DFT results

When monoclinic In2GaP2As (Cm) is calculated with optB88-vdW, the unit cell volume (Z = 2) is 308.9 Å³ and the volume per atom is 25.74 Å³. We ran r2SCAN on monoclinic Ca2Pd2Ag (C2/m) and found that its cell volume V is 218.1 Å³, its number of atoms in the cell is 10 and its volume per atom is 21.81 Å³. We ran r2SCAN+SOC on ZrNb5N6 (P-6m2) and found that its cell volume V is 130.3 Å³, its number of formula units Z is 1 and its volume per atom is 10.86 Å³. We ran rev-vdW-DF2 on monoclinic InZnI3 (C2/m) and found that its cell volume V (20 atoms) is 765.6 Å³. We ran r2SCAN on rhombohedral Ca5Al2 (R-3m) and found that its unit cell volume (hexagonal axes) is 675.6 Å³ and its number of formula units Z is 3. We ran PBEsol on tetragonal Cu5PO4Te (P4/nmm) and found that its cell volume (Z = 2) is 282.2 Å³ and its volume per atom is 12.83 Å³. We ran r2SCAN on monoclinic BiTeSe (C2/m) and found that its cell volume (Z = 4) is 413.0 Å³. We ran LDA on Ca3Cu7MgZn (R3m) and found that its volume of the unit cell (hexagonal axes, Z = 3) is 560.9 Å³ and its volume per atom is 15.58 Å³. When monoclinic ScInSi2O7 (C2) is calculated with PBEsol, the unit cell volume is 260.1 Å³ and the number of formula units Z is 2. When orthorhombic CsO3Cl (Pmn2_1) is calculated with PBEsol, the unit cell volume is 185.0 Å³ and the number of atoms in the cell is 10. When monoclinic TlCu(SO4)(OH) (P2_1/m) is calculated with r2SCAN+rVV10, the unit-cell volume (Z = 2) is 225.4 Å³. When orthorhombic Cs2SnO3 (Cmcm) is calculated with r2SCAN, the unit-cell volume (Z = 4) is 512.9 Å³. We ran r2SCAN+rVV10 on orthorhombic CoNb3Se8 (Pmm2) and found that its unit cell volume (24 atoms) is 511.7 Å³. We ran r2SCAN+D3(BJ) on orthorhombic CaSn2ZnO4 (Imm2) and found that its cell volume (16 atoms) is 262.4 Å³ and its volume per atom is 16.40 Å³. When HfZr2GeO8 (Cm) is calculated with PBEsol, the conventional cell volume (24 atoms) is 317.3 Å³. When triclinic CaAl2TaS6 (P-1) is calculated with r2SCAN+rVV10, the conventional cell volume (40 atoms) is 927.6 Å³. When tetragonal Zn4S3Te (P-4m2) is calculated with r2SCAN, the conventional cell volume is 173.0 Å³ and the number of formula units Z is 1. When MgZr3N (Pm-3m) is calculated with BEEF-vdW, the cell volume is 93.05 Å³, the number of atoms in the cell is 5 and the volume per atom is 18.61 Å³. We ran HISS on trigonal HfNbZnC (P-3m1) and found that its conventional cell volume (8 atoms) is 123.9 Å³ and its volume per atom is 15.49 Å³. We ran vdW-DF2 on monoclinic K2EuSiSe5 (P2_1/c) and found that its volume of the conventional unit cell is 1114 Å³ and its number of atoms in the cell is 36. We ran PET-OMat-S+D3(BJ) (machine-learned potential) on Li6Br2I3Cl (P1) and found that its cell volume V is 316.1 Å³ and its number of formula units Z is 1. When cubic Co3Si (Pm-3m) is calculated with AM05, the unit-cell volume is 40.31 Å³ and the number of formula units Z is 1. When tetragonal ZnSiP2 (P-4m2) is calculated with HSE06, the unit cell volume is 76.14 Å³, the number of formula units Z is 1 and the volume per atom is 19.03 Å³. When tetragonal SrO2 (I4/mmm) is calculated with MACE-MPA-0+D3(BJ) (machine-learned potential), the cell volume is 86.43 Å³ and the number of atoms in the cell is 6. When orthorhombic HfTaWMo (Cmm2) is calculated with AM05, the unit cell volume is 135.4 Å³ and the number of atoms in the cell is 8. We ran PBEsol on hexagonal YRu (P6_3/mmc) and found that its unit-cell volume (Z = 2) is 89.33 Å³. When hexagonal SrCuP (P6_3/mmc) is calculated with MACE-MPA-0 (machine-learned potential), the cell volume is 125.4 Å³ and the number of formula units Z is 2. We ran rMS-RPBEl on PtPdNi2Si2 (P4mm) and found that its volume of the conventional unit cell is 75.36 Å³, its number of formula units Z is 1 and its volume per atom is 12.56 Å³. When triclinic (NHXeSF5)(AsF6) (P-1) is calculated with r2SCAN+rVV10, the volume of the unit cell (32 atoms) is 421.1 Å³. When VMn7CN (P4/mmm) is calculated with MACE-MPA-0 (machine-learned potential), the volume of the conventional unit cell is 109.4 Å³ and the number of atoms in the cell is 10. We ran r2SCAN on hexagonal NiSnPd3Al (P-6m2) and found that its volume of the conventional unit cell is 90.35 Å³, its number of atoms in the cell is 6 and its volume per atom is 15.06 Å³. We ran Tersoff (force field) on monoclinic SiO2 (P2_1/c) and found that its unit-cell volume (24 atoms) is 360.8 Å³.